Fe2Co3PdNi2 intermetallic (space group Pmm2) / EAM (force field) / cell volume (8 atoms): 94.00 Å³ / volume per atom: 11.75 Å³
PdNiGe2 (palladium nickel germanide) (space group Pmn21) / PBE / volume of the unit cell: 122.0 Å³ / number of formula units Z: 2
VNi2Zn (space group P4/mmm) / r2SCAN / unit cell volume (4 atoms): 46.32 Å³ / volume per atom: 11.58 Å³
CoPt2IrTe6 (cobalt platinum iridium telluride) (space group P-1) / r2SCAN+rVV10 / cell volume (Z = 2): 453.0 Å³
C2H3AuClN (space group P21/m) / HSE06+D3(BJ) / unit cell volume (16 atoms): 227.5 Å³
Ti4Mn2C5As (space group P63/mmc) / PBEsol / volume of the conventional unit cell (Z = 2): 243.1 Å³
Co3CuNi intermetallic (space group Cm) / r2SCAN / unit cell volume: 108.7 Å³ / number of formula units Z: 2 / volume per atom: 10.87 Å³
SrNiNpS3 (strontium nickel neptunium sulfide) (space group Cmcm) / r2SCAN / volume of the conventional unit cell: 513.1 Å³ / number of atoms in the cell: 24 / volume per atom: 21.38 Å³
Ca2PtNiGe2 (calcium platinum nickel germanide) (space group P-4m2) / AM05 / unit cell volume: 118.3 Å³ / number of formula units Z: 1 / volume per atom: 19.72 Å³
Cs2TlBiF6 (cesium thallium bismuth fluoride) (space group Fm-3m) / r2SCAN / volume of the conventional unit cell: 938.4 Å³ / number of atoms in the cell: 40
CdSbO2Cl (space group C2/m) / HSE06 / unit cell volume (20 atoms): 367.9 Å³
Na2PtC6N6 (space group P-31m) / r2SCAN / conventional cell volume (Z = 1): 251.9 Å³